Simulation summary

r²SCAN with HSE06 band edges predicts that a Pm dopant on an Y site (PmY) in yttrium oxyfluoride (YOF) (Pnma, no. 62) (defect formation energy minimized over growth conditions) (remark: further charges may be stable) has a defect formation energy at the valence band maximum (q = 0) of 0.14 eV, a defect formation energy at the valence band maximum (q = -1) of 6.28 eV, a defect formation energy at the valence band maximum (q = -2) of 12.55 eV, a defect formation energy at the valence band maximum (q = -3) of 18.77 eV and a defect formation energy at the valence band maximum (q = -4) of 25.15 eV.
r²SCAN+rVV10 with HSE06 band edges predicts that a Bi-on-Y antisite defect (BiY) in YBiSe₃ (P2₁/m, no. 11) (defect formation energy minimized over growth conditions) (remark: further charges may be stable) has a defect formation energy at the valence band maximum (q = 0) of 0.05 eV.
r²SCAN+rVV10 with HSE06 band edges gives a F dopant on a Se site (FSe) in Er₂MgSe₄ spinel (defect formation energy minimized over growth conditions) a defect formation energy at the valence band maximum (q = +1) of -0.71 eV and a defect formation energy at the valence band maximum (q = 0) of 1.44 eV.
r²SCAN with HSE06 band edges predicts that a Li dopant on a Cd site (LiCd) in Cd₃BeS₄ (I4̄2m, no. 121) (Wyckoff 2a (0, 0, 0), at the chemical potential limit that most favors the defect) has a defect formation energy at the valence band maximum (q = +1) of 0.80 eV, a defect formation energy at the valence band maximum (q = 0) of 1.04 eV and a defect formation energy at the valence band maximum (q = -1) of 1.50 eV.
r²SCAN with HSE06 band edges gives F on S's site in ErCuS2 (Pnma) (site 4c at 0.3 0.25 0.26, in the growth that favours it most) a defect formation energy at the valence band maximum (q = +1) of 0.24 eV, a defect formation energy at the valence band maximum (q = 0) of 2.76 eV and a defect formation energy at the valence band maximum (q = -1) of 4.89 eV.
r²SCAN with HSE06 band edges predicts that a Cl dopant on an O site (ClO) in lithium metaborate (LiBO₂) (I4̄2d, no. 122) (defect formation energy minimized over growth conditions) has a defect formation energy at the valence band maximum (q = 0) of 6.43 eV and a defect formation energy at the valence band maximum (q = -1) of 13.01 eV.
r²SCAN with HSE06 band edges predicts that a F dopant on an O site (FO) in Al₁₇O₂₁N₃ (P1, no. 1) (Wyckoff 1a (0.84, 0.58, 0.82), at the chemical potential limit that most favors the defect) has a defect formation energy at the valence band maximum (q = +1) of -3.00 eV and a defect formation energy at the valence band maximum (q = -1) of 7.97 eV.
r²SCAN with HSE06 band edges predicts that Sn vacancy in Cd2SnGeP4 (I-4) (in the growth that favours it most) (remark: further charges may be stable) has a defect formation energy at the valence band maximum (q = +2) of 1.08 eV, a defect formation energy at the valence band maximum (q = +1) of 1.48 eV, a defect formation energy at the valence band maximum (q = 0) of 1.88 eV, a defect formation energy at the valence band maximum (q = -1) of 3.47 eV, a defect formation energy at the valence band maximum (q = -2) of 4.93 eV and a defect formation energy at the valence band maximum (q = -3) of 6.98 eV.
r²SCAN with HSE06 band edges predicts that In on Zn's site in ZnAl10O16 (R3m) (in the growth that favours it most) has a defect formation energy at the valence band maximum (q = +1) of -2.75 eV, a defect formation energy at the valence band maximum (q = 0) of 2.84 eV and a defect formation energy at the valence band maximum (q = -1) of 8.94 eV.
r²SCAN+rVV10 with HSE06 band edges predicts that Fe on Cd's site in Cd4Se3S (Pmn21) (site 2a at 0 0.83 0.48, in the growth that favours it most) has a defect formation energy at the valence band maximum (q = +1) of -0.45 eV, a defect formation energy at the valence band maximum (q = 0) of 0.46 eV and a defect formation energy at the valence band maximum (q = -1) of 2.94 eV.
r²SCAN with HSE06 band edges gives Cl on O's site in Mg2(BO3)F (Pnma) (site 4c at 0.03 0.25 0.86, in the growth that favours it most) a defect formation energy at the valence band maximum (q = +1) of -1.14 eV, a defect formation energy at the valence band maximum (q = 0) of 3.89 eV and a defect formation energy at the valence band maximum (q = -1) of 8.42 eV.
r²SCAN with HSE06 band edges gives a C dopant on an O site (CO) in silver orthoborate (Ag₃BO₃) (R3̄c, no. 167) (chemical potentials set by the host's decomposition products) a defect formation energy at the valence band maximum (q = -2) of 13.18 eV.
r²SCAN with HSE06 band edges predicts that a Li interstitial (Liᵢ) in Bi₁₄O₁₆(SeO₄)₅ (C2, no. 5) (chemical potentials set by the host's decomposition products) (remark: further charges may be stable) has a defect formation energy at the valence band maximum (q = +1) of -0.39 eV.
r²SCAN with HSE06 band edges gives a Li dopant on a Zn site (LiZn) in kesterite Ag₂ZnGeS₄ (defect formation energy minimized over growth conditions) a defect formation energy at the valence band maximum (q = 0) of 0.95 eV and a defect formation energy at the valence band maximum (q = -1) of 1.03 eV.
r²SCAN with HSE06 band edges predicts that a S dopant on an O site (SO) in titanium dioxide(B) (4i, frac. coords. 0.13 0 0.5, growth conditions minimizing the defect's E_form) (remark: further charges may be stable) has a defect formation energy at the valence band maximum (q = +4) of -7.99 eV, a defect formation energy at the valence band maximum (q = +3) of -5.51 eV, a defect formation energy at the valence band maximum (q = +2) of -3.72 eV and a defect formation energy at the valence band maximum (q = 0) of 1.51 eV.
r²SCAN+rVV10 with HSE06 band edges predicts that a F dopant on a Te site (FTe) in barium tritelluride (BaTe₃) (P4̄2₁m, no. 113) (4e site at (0.2, 0.7, 0.5), most favorable growth conditions for the defect) has a defect formation energy at the valence band maximum (q = +1) of 1.14 eV, a defect formation energy at the valence band maximum (q = 0) of 1.66 eV and a defect formation energy at the valence band maximum (q = -1) of 2.21 eV.